WTiO4 (P21212) by DFT-r2SCAN → unit cell volume (Z = 2) 129.4 Å³
La2TiRuO6 (P4/mmm) by DFT-r2SCAN → unit cell volume (10 atoms) 123.1 Å³
lead bismuth oxyiodide (P2_1/m) by DFT-r2SCAN → unit cell volume 249.5 Å³, number of atoms in the cell 10, volume per atom 24.95 Å³
Sn5Si7 (Cm) by DFT-PBE → unit cell volume 643.4 Å³, number of formula units Z 2
Cd2HgTe3 (Imm2) by PET-OMAD-S (machine-learned potential) → unit cell volume (12 atoms) 412.6 Å³
BaVN2 (P4/nmm) by DFT-PBEsol → unit cell volume 117.8 Å³, number of atoms in the cell 8
LaHg4In4Pb8 (I4/m) by DFT-r2SCAN → unit cell volume 975.1 Å³, number of atoms in the cell 34
Fe4Ir (I4/m) by WC → unit cell volume (10 atoms) 119.4 Å³
Sr2MgAsP (Cmc2_1) by r²SCAN+rVV10 → unit cell volume 552.0 Å³, number of formula units Z 4
Sn2ZrS3Te3 (P3m1) by rev-vdW-DF2 → unit cell volume 243.5 Å³, number of formula units Z 1
MgZn2O3 (P-3m1) by DFT-PBE → unit cell volume 59.97 Å³, number of formula units Z 1, volume per atom 9.995 Å³
Ni3SnBi (P-6m2) by MACE-MPA-0 (machine-learned potential) → unit cell volume (Z = 1) 84.13 Å³
HfNb2Al2C2 (P-3m1) by DFT-r2SCAN → unit cell volume (7 atoms) 100.6 Å³, volume per atom 14.37 Å³
Sn2SiF8 (C2) by r²SCAN+rVV10 → unit cell volume 299.6 Å³, number of formula units Z 2
HfZrPt2Ga4 (Amm2) by MS0 → unit cell volume 262.3 Å³, number of formula units Z 2
Mg2CdZnSe4 (I-42m) by DFT-HSE06 → unit cell volume 418.1 Å³, number of formula units Z 2
Y3MgPd12 (P4/mmm) by DFT-r2SCAN → unit cell volume (Z = 1) 267.0 Å³
ThPt2Si2 (I4/mmm) by DFT-r2SCAN → unit cell volume 179.6 Å³, number of formula units Z 2, volume per atom 17.96 Å³
half-Heusler ScNiSb (F-43m) by DFT-PBEsol → unit cell volume (12 atoms) 219.9 Å³
BiSbSeTe2 (C2/m) by PET-OMAD-S+D3(BJ) (machine-learned potential) → unit cell volume (Z = 4) 578.2 Å³
Tb11CdCoGe8Si3O40F2 (P-3m1) by DFT-r2SCAN → unit cell volume 722.7 Å³, number of atoms in the cell 66
TaNb2Si3C6 (P3m1) by rMS-RPBEl → unit cell volume (12 atoms) 147.8 Å³, volume per atom 12.32 Å³
BaPtGaAl2 (I4mm) by DFT-r2SCAN → unit cell volume (Z = 2) 217.6 Å³
SnGe2C3 (Imm2) by DFT-r2SCAN → unit cell volume 158.3 Å³, number of atoms in the cell 12, volume per atom 13.20 Å³